formula; symmetry; functional; result
Hf2Ti2IrCu; P4/mmm; DFT-PBEsol; "cell volume 99.18 Å³; number of formula units Z 1"
Nd4Ti4O9Se5; P4/mmm; DFT-r2SCAN; volume of the unit cell (22 atoms) 381.7 Å³
SrLa2Ta2N6; I4/mmm, No. 139; DFT-r2SCAN; "volume of the conventional unit cell 338.8 Å³; number of atoms in the cell 22"
MoIr5; Cmmm, No. 65; DFT-PBEsol; "unit-cell volume (Z = 2) 170.3 Å³; volume per atom 14.19 Å³"
rhombohedral NaNbO3; R3c, No. 161; DFT-PBEsol; "conventional cell volume (hexagonal axes) 357.6 Å³; number of formula units Z 6"
B; Pnnm, No. 58; DFT-r2SCAN; volume of the unit cell (28 atoms) 195.4 Å³
AuHgH3; Pm-3m; DFT-r2SCAN; unit-cell volume (5 atoms) 58.19 Å³
RuCu9Al2; P-3m1, No. 164; SevenNet-0 (machine-learned potential); "conventional cell volume 150.5 Å³; number of formula units Z 1; volume per atom 12.54 Å³"
Pb2CuCl6; P21/c, No. 14; r2SCAN+U+rVV10; unit-cell volume (Z = 2) 440.8 Å³
Li6YLuBi4; C2/m; DFT-r2SCAN; "unit cell volume 537.1 Å³; number of atoms in the cell 24"
Li3Hf2Ir3B; R3m; PET-OMat-S (machine-learned potential); "cell volume (hexagonal axes) 376.4 Å³; number of atoms in the cell 27; volume per atom 13.94 Å³"
Li2NdZn4; I4/mmm, No. 139; r2SCAN+rVV10; unit cell volume (Z = 2) 239.3 Å³
rhombohedral Y2Co17; -; DFT-r2SCAN; cell volume V (hexagonal axes, Z = 3) 715.9 Å³
CsCl-type LaP; -; N12; "volume of the unit cell 45.09 Å³; number of formula units Z 1; volume per atom 22.54 Å³"
TaAu2; P6/mmm, No. 191; DFT-r2SCAN; "volume of the unit cell 51.37 Å³; number of formula units Z 1; volume per atom 17.12 Å³"
Sr2SSe; R3m, No. 160; r2SCAN-L; "unit-cell volume (hexagonal axes) 349.6 Å³; number of formula units Z 3"
Cs5Co2O6Br2; Pm, No. 6; r2SCAN+U+rVV10; cell volume (Z = 1) 408.2 Å³
YScAu4; C2/m, No. 12; SG4; volume of the conventional unit cell (12 atoms) 227.8 Å³
Ti3SiC2 MAX phase; -; HSE06+D3; "volume of the conventional unit cell 136.0 Å³; number of atoms in the cell 12; volume per atom 11.33 Å³"
TaNb3N4; C2/c; DFT-r2SCAN; "cell volume V 340.9 Å³; number of formula units Z 4"
La7InAl7ZrO24; Cm, No. 8; r2SCANh; cell volume (Z = 2) 894.4 Å³
Ti2Ni; Cmcm, No. 63; DFT-PBEsol; unit cell volume (24 atoms) 344.9 Å³
GeO2; I4/m, No. 87; DFT-r2SCAN; unit cell volume (Z = 24) 734.4 Å³
PbMoF6; P312, No. 149; CHGNet 0.3.0 (machine-learned potential); unit-cell volume (8 atoms) 142.8 Å³